Simulation summary

1. triclinic Fe<sub>2</sub>GaGe<sub>3</sub>La<sub>2</sub> (#1): r2SCAN maximum atomic magnetic moment μ<sub>max</sub> 2.72 μ_B, μ<sub>0M</sub> 0.00 T, absolute spin polarisation at the Fermi level 0.00 %, magnetic energy difference ΔE = E<sub>other</sub> − E<sub>FM</sub> (lowest-energy other order) -10 meV per magnetic atom
2. Ca5Sb2Te2 (Cmce): r2SCAN+rVV10 E above hull 33 meV/atom, crystal binding energy relative to isolated atoms 3.92 eV atom⁻¹, theoretical density 4.15 g/cm^3, formation energy with SOC -1.512 eV atom⁻¹
3. Er2Au (Pnma): r2SCAN reflectivity (450 nm) 46 %, reflectivity (550 nm) 52 %, reflectivity (633 nm) 54 %, reflectivity (650 nm) 54 %
4. Rb2CuCl3 (Pnma): r2SCAN net magnetic moment μ 0.0 μB/atom
5. rhombohedral O<sub>3</sub>TiV (#161): r2SCAN+U shifted to the HSE06 gap refractive index for 589 nm light polarised normal to the c axis 3.54, refractive index n<sub>c</sub> at 589 nm 3.19
6. triclinic Cr<sub>2</sub>CuO<sub>6</sub>(01-1) (#2), top layer O, then Cr, from the bulk band edges: r2SCAN surface electron affinity χ 6.4 eV
7. LiH (Fm-3m), Cu on Li's site: HSE06 (+/2+) double donor level above the valence band 0.65 eV, (+/2+) double donor level below the conduction band 3.32 eV, (0/+) donor level above the valence band 1.39 eV, (0/+) donor level below the conduction band 2.58 eV
8. rhombohedral FLaO, Tb dopant on a La site: r2SCAN with HSE06 band edges (remark: further charges may be stable) number of unpaired electrons outside 4f shells in charge state +1 1, number of unpaired electrons outside 4f shells in charge state 0 0.00, number of unpaired electrons outside 4f shells in charge state -1 1
9. 6H-perovskite Ba<sub>3</sub>NaO<sub>9</sub>Ru<sub>2</sub>: r2SCAN average Bader volume per Na atom 6.8 Å3, average Bader volume per Ba atom 23.1 Å3, average Bader volume per Ru atom 9.4 Å3, average Bader volume per O atom 13.4 Å3
10. TaPt (P4/nmm), -1.5% biaxial strain in the (100) plane: EAM (force field) lowest ω<sub>opt</sub>(Γ) (< 0 if imaginary) 89.00 cm-1
11. MnRu3Al4 (I4/mmm): r2SCAN size of the Al NMR quadrupolar coupling C<sub>Q</sub> 0.685 MHz, highest nuclear quadrupole resonance frequency of aluminum 0.201 MHz
12. monoclinic Ba<sub>4</sub>I<sub>3</sub>Sb (#13): r2SCAN+rVV10 formation energy from the elements -1.6 eV atom⁻¹
13. rhombohedral BaNi<sub>3</sub> (#166): r2SCAN (remark: metallic, and in good metals electrons carry most of the heat) bulk-to-shear modulus ratio 2.45, speed of longitudinal sound waves 4.25 km/s, transverse elastic wave velocity v<sub>t</sub> 2.18 km/s, mean sound velocity v<sub>m</sub> 2.44 km/s, Debye temperature T<sub>D</sub> 272 K, minimum lattice contribution to the thermal conductivity 0.67 W/mK
14. orthorhombic CuO<sub>2</sub>SSi (#26), under 4 GPa: HSE06 (remark: doubtful) theoretical E<sub>gap</sub> 0.4 eV
15. tetragonal In<sub>2</sub>SrY (#123): r2SCAN ε<sub>2</sub> at 0.5 eV excluding the intraband (Drude) term 14, ε<sub>2</sub> at 0.75 eV excluding the intraband (Drude) term 24, ε<sub>2</sub> at 1 eV excluding the intraband (Drude) term 21, ε<sub>2</sub> at 1.25 eV excluding the intraband (Drude) term 20, ε<sub>2</sub> at 1.5 eV excluding the intraband (Drude) term 22, ε<sub>2</sub> at 2 eV excluding the intraband (Drude) term 26
16. witherite (BaCO<sub>3</sub>), (101) slab, top layer 2 O, then BaC: r2SCAN outward relaxation of surface O atoms relative to the slab center -0.14 Å
17. rhombohedral Ag<sub>5</sub>Sn (#155): HSE12 lowest ω<sub>opt</sub>(Γ) (< 0 if imaginary) 65.36 cm-1
18. V3Mo5 (P4/mmm), Ti substituting for V (site 1 of 2), 1 in 12: PBEsol substitution energy E<sub>sub</sub> 0.0 eV
19. monoclinic AsPd<sub>3</sub>Se (#12): r2SCAN bulk elastic modulus 94 GPa
20. monoclinic AgCdInS<sub>3</sub> (#8): r2SCAN + spin-orbit coupling (remark: The undoped crystal's own electrons and holes change the coefficient by 10 μV/K or more up to 10¹⁸ per cm³ at 600 K and up to 10¹⁹ at 900 K, and the second set's often at heavier doping and lower temperature too. Those values, of which some even have their sign reversed, hang on the gap, and on giving electrons and holes the same relaxation time. r2SCAN usually makes a gap too narrow. HSE06 gives these bands a gap of 1.25 eV) thermoelectric power of the undoped crystal along its lowest-resistivity direction at 600 K -119 uV/K, thermoelectric power of the undoped crystal along its lowest-resistivity direction at 900 K -62 uV/K, Seebeck coefficient α without doping (second most conductive axis, T = 600 K) -438 uV/K, Seebeck coefficient α without doping (second most conductive axis, T = 900 K) -311 uV/K, Seebeck coefficient S of the undoped material at 600 K along the principal axis of lowest conductivity -533 uV/K, Seebeck coefficient S of the undoped material at 900 K along the principal axis of lowest conductivity -377 uV/K
21. orthorhombic AlCo<sub>2</sub>NiPtSi (#24), -1.5% (100) biaxial strain, out-of-plane dimension fixed: PET-OMAD-S (machine-learned potential) lowest ω<sub>opt</sub>(Γ) (< 0 if imaginary) 89.38 cm-1
22. orthorhombic AgRhSc<sub>3</sub> (#63): r2SCAN first-neighbor distance r(Sc–Ag) 2.85 Å, first-neighbor distance r(Sc–Rh) 2.85 Å
23. TiZrBi (I4/mmm): r2SCAN (remark: without LO-TO splitting) highest phonon wavenumber at q = 0 (without LO–TO splitting) 242 cm-1
24. CaMg2In3 (P63/mmc): r2SCAN shear modulus G 10.8 GPa, Young's modulus E 29.7 GPa, Poisson's ratio (μ) 0.38, theoretical density 4.76 g/cm^3, bulk modulus (K) 39.9 GPa, elastic anisotropy (universal index) 1.8
25. orthorhombic InNi<sub>2</sub>Sc<sub>6</sub> (#71): r2SCAN average Bader volume per Sc atom 15.3 Å3, average Bader volume per Ni atom 26.3 Å3, average Bader volume per In atom 39.9 Å3
26. rhombohedral K<sub>2</sub>O<sub>12</sub>ThW<sub>3</sub> (#166): r2SCAN shifted to the HSE06 gap + spin-orbit coupling zero-frequency electronic refractive index 2.07, ε<sub>∞</sub> 4.28, n(589 nm) 2.16, Δn(λ → ∞) 0.035, 589 nm birefringence 0.033, ν<sub>d</sub> 16
27. orthorhombic B<sub>3</sub>C<sub>4</sub>Sc<sub>4</sub> (#65): r2SCAN number of electrons in occupied 3d states per Sc atom 1.7, mean energy of the filled scandium 3d states measured from the Fermi level -3.02 eV, number of electrons in occupied 2p states per B atom 2.4, number of electrons in occupied 2p states per C atom 3.4, mean energy of the filled carbon 2p states measured from the Fermi level -3.20 eV
28. tetragonal AgMo<sub>4</sub>TaW<sub>2</sub> (#123): PET-MAD-S 1.6 (machine-learned potential) G<sub>VRH</sub> 90.70 GPa, E<sub>VRH</sub> 237.5 GPa, C11 333.7 GPa, C12 133.3 GPa, C13 154.3 GPa, C33 316.3 GPa
29. orthorhombic FeO<sub>3</sub>S (#62): r2SCAN+U formation energy from the elements -1.4 eV atom⁻¹
30. Fe<sub>1.5</sub>V<sub>0.5</sub>O<sub>3</sub> (#167), random substitutional alloy: HSE06 theoretical E<sub>gap</sub> 2.0 eV
31. triclinic C<sub>19</sub>H<sub>14</sub>O<sub>3</sub> (#2): r2SCAN+rVV10 E(VB) − E(VB−1) 0.18 eV
32. rhombohedral HIPaSe (#160): r2SCAN+rVV10 reflectivity (450 nm) 30 %, reflectivity (550 nm) 25 %, reflectivity (633 nm) 22 %, reflectivity (650 nm) 22 %